First-principles data

According to r2SCAN, orthorhombic V2Cr2MgS8 (No. 44) has a vibrational free energy (50 K) of 45 meV/atom, a vibrational free energy (100 K) of 43 meV/atom, a vibrational free energy (200 K) of 30 meV/atom, a vibrational free energy (298 K) of 8 meV/atom, a vibrational free energy (600 K) of -99 meV/atom and a vibrational free energy (1000 K) of -300 meV/atom.